Calculations on Pa<sub>2</sub>Ac<sub>2</sub>O<sub>7</sub> in Fd-3m, #227 with r²SCAN yield a hull distance of 0.0 meV/atom, a cohesive energy of 7.40 eV atom⁻¹, a ρ of 9.39 g/cm³ and a ΔH<sub>f</sub> (incl. SOC) of -3.805 eV atom⁻¹. Calculations on ordered Zr<sub>0.5</sub>Ti<sub>0.5</sub>S<sub>2</sub> in P-3m1, #164 with r2SCAN+rVV10 yield a hull distance of 32 meV/atom, a cohesive energy of 5.49 eV atom⁻¹ and a ρ of 3.51 g/cm³. Calculations on MnHgRbBr<sub>5</sub> in C2/c, #15 with r2SCAN+U+rVV10 yield a hull distance of 59 meV/atom, a ρ of 4.63 g/cm³ and a ΔH<sub>f</sub> (incl. SOC) of -1.130 eV atom⁻¹. With r2SCAN+rVV10, we obtain for C<sub>6</sub>H<sub>6</sub>ClN in Pnma, #62 a hull distance of 252 meV/atom, a cohesive energy of 4.84 eV atom⁻¹ and a ρ of 1.55 g/cm³. With r2SCAN+rVV10, we obtain for C<sub>12</sub>H<sub>8</sub>Cl<sub>2</sub>FeN<sub>4</sub> in P2<sub>1</sub>/c, #14 a hull distance of 283 meV/atom, a cohesive energy of 5.16 eV atom⁻¹ and a ρ of 1.81 g/cm³. With r²SCAN, we obtain for Cs2NiH6 in Fm-3m a hull distance of 0.0 meV/atom, a cohesive energy of 2.49 eV atom⁻¹ and a ρ of 3.24 g/cm³. With r2SCAN+U, we obtain for Ni<sub>3</sub>Na<sub>2</sub>O<sub>7</sub> in P-1, #2 a hull distance of 51 meV/atom and a ρ of 4.31 g/cm³. With r2SCAN+rVV10, we obtain for BaHo2Te4 in Pnma (remark: 4f levels left out) a hull distance of 0.0 meV/atom, a ρ of 6.66 g/cm³ and a ΔH<sub>f</sub> (incl. SOC) of -1.816 eV atom⁻¹. With r²SCAN, we obtain for Ga<sub>2</sub>Pt<sub>2</sub>O<sub>7</sub> in Fd-3m, #227 a hull distance of 107 meV/atom, a cohesive energy of 4.54 eV atom⁻¹, a ρ of 9.44 g/cm³ and a ΔH<sub>f</sub> (incl. SOC) of -1.192 eV atom⁻¹. With r2SCAN+rVV10, we obtain for C<sub>9</sub>H<sub>4</sub>ClNO<sub>4</sub> in P2<sub>1</sub>/c, #14 a hull distance of 467 meV/atom, a cohesive energy of 5.26 eV atom⁻¹ and a ρ of 1.77 g/cm³. Calculations on BaNiCo3O8 in R-3m, rhombohedral with r2SCAN+U yield a hull distance of 51 meV/atom and a ρ of 4.71 g/cm³. Calculations on langasite-type Ga<sub>5</sub>La<sub>3</sub>GeO<sub>14</sub> with r²SCAN yield a hull distance of 0.0 meV/atom, a cohesive energy of 5.67 eV atom⁻¹ and a ρ of 5.93 g/cm³.